Simulation summary

Q: What does r2SCAN give for the (10-11) Mn3Pt surface [#194]?
A: The work function is 3.95 eV.

Q: What does PBEsol give for In6AsSb5 [#25]?
A: The shear modulus (Hill average) is 20.81 GPa, the Young's modulus (Hill average) is 54.01 GPa, the Poisson's ratio (Hill average) is 0.297, the Vickers hardness (empirical estimate) is 3.143 GPa, the longitudinal speed of sound in a polycrystal is 3.570 km/s and the transverse speed of sound in a polycrystal is 1.916 km/s.

Task: estimate the r²SCAN+U and HSE06 result for NiCr2TiO6 [#146].
Answer: static dielectric constant 14.1

Task: estimate the r2SCAN result for RuAsS [P21] (on the lattice of RuAsSe) (remark: doubtful).
Answer: electron effective mass 0.92 m_e

Q: What does r2SCAN give for CrMnCoGe [F-43m]?
A: The colour CIELAB (L*) is 77, the colour CIELAB (a*) is -8, the colour CIELAB (b*) is 3 and the colour CIELAB (C*) is 9.

Q: What does r2SCAN give for orthorhombic lanthanum carbonate hydroxide [#19]?
A: The electron density of states mass is 8.1 m_e, the effective density of conduction states at 300 K is 5.8e+20 per cm³, the distance to the next conduction band is 0.00 eV, the hole mass is 4.8 m_e, the hole density of states mass is 7.6 m_e and the effective density of valence states at 300 K is 5.3e+20 per cm³.

Q: What does r2SCAN give for Y2HfN [#71] (remark: without LO-TO splitting)?
A: The highest zone-center phonon is 464 cm-1.

Q: What does r²SCAN + spin-orbit coupling give for C5H5BrClN [#29]?
A: The valence spin splitting is 0.00 meV and the conduction spin splitting is 0.00 meV.